## AlCu$_{2}$Mn Heusler alloy [Fm$\bar{3}$m], isolated Sn solute atom
r²SCAN results
remark: it replaces Al; with a chemical potential of -0.54 eV for the replaced atom
heat of solution ΔH$_{sol}$ from the pure element: 0.43 eV

## GdCuO2 [P63/mmc], at 300 K
r²SCAN results
lattice contribution to the thermal conductivity: 16 W/mK
isotope-pure lattice thermal conductivity (LTC): 17 W/mK
lattice thermal conductivity κ$_{L}$ for 100 nm grains: 7.2 W/mK
lattice thermal diffusivity (D$_{lat}$): 7.6 mm²/s
constant-volume volumetric heat capacity ρc_v: 2.14 MJ/(m³ K)
anharmonic phonon line width in % of frequency (heat-capacity-weighted average): 2.5

## Al$_{4}$O$_{7}$Sr [C2/c], cadmium-on-aluminum substitution (Cd$_{\mathrm{Al}}$) (site 1 of 2), substituted fraction x = 1/16
r2SCAN+rVV10 results
total spin moment per cell: 1 Bohr magnetons
maximum local spin moment: 0.543 Bohr magnetons

## HfS$_{2}$ [R$\bar{3}$m], hafnium vacancy (V$_{\mathrm{Hf}}$)
r2SCAN+rVV10 with HSE06 band edges results
remark: further charges may be stable
transition level (0/2−) above E$_{v}$: 1.22 eV
transition level (0/2−) below E$_{c}$: 0.60 eV
transition level (2−/4−) above E$_{v}$: 1.55 eV
transition level (2−/4−) below E$_{c}$: 0.27 eV